With Boltzmann equation in PET-MAD, on a structure that the potential relaxed and DFT didn't, we obtain for Na4Mo3CrSi4B4P16 (space group R3m) (temperature: 300) a MLIP-BTE ⟨κ_lat⟩ at 300 K of 10.31 W/m-K, a highest principal lattice thermal conductivity at 300 K from the Peierls–Boltzmann equation with a machine-learned force field of 14.29 W/m-K, a lattice thermal conductivity along the least conductive direction at 300 K (BTE, machine-learned potential) of 2.34 W/m-K, a max/min LTC anisotropy at 300 K (MLIP-BTE) of 6.10, a direction-averaged LTC in the isotopically pure limit at 300 K (MLP-based phonon BTE) of 10.95 W/m-K and a MLIP-predicted mean relative line width of the phonon modes at 300 K from the Peierls-Boltzmann equation of 0.58 %.